Computed values

melt-quenched amorphous Te$_{31}$Se$_{29}$Sb$_{25}$Ge$_{15}$ | r²SCAN with HSE06's shift (remark: a learned potential made the glass) | n at 1550 nm: 4.013
Ba2GeSb4S10 (P42/mbc) | r²SCAN+rVV10 | modulus of elasticity in shear: 19 GPa | elastic modulus: 45 GPa